Computed values

1. SrNpO2(SeO3)2 (P-1, #2): r2SCAN shifted to the HSE06 gap n(589 nm) at 35° from c 1.82, refractive index n at 37° from [100] (λ = 589 nm) 1.89, refractive index for 589 nm light polarised at an angle of 23° to the b-axis 1.91